Calculations on Mn3AlC (Pm-3m) with r2SCAN meta-GGA yield a Raman scattering efficiency of the most intense mode of 0 ×10⁻⁹ per cm per sr and a Raman efficiency summed over all modes of 0 ×10⁻⁹ per cm per sr.